At the r2SCAN+U+rVV10 level, Cs2TlMoBr6 in Fm-3m shows a max. NQR freq. (Mo) of 0.005 MHz, a bromine electric field gradient (Vzz) of 24.7 ×10²¹ V/m², an electric field gradient asymmetry η at the bromine nucleus of 0.00, an abs(CQ) for Br of 185 MHz and a max. NQR freq. (Br) of 92.3 MHz. At the r2SCAN+rVV10 level, Cs2AgAsBr6 in Fm-3m shows a max. NQR freq. (Br) of 140 MHz. At the r²SCAN level, Hf4VIr3 in I4/mmm shows a max. NQR freq. (V) of 0.021 MHz. According to r2SCAN+rVV10, Fr2RbSbBr6 in Fm-3m has a max. NQR freq. (Br) of 77.0 MHz. At the r²SCAN level, double perovskite LiBa2OsO6 shows a max. NQR freq. (O) of 0.564 MHz.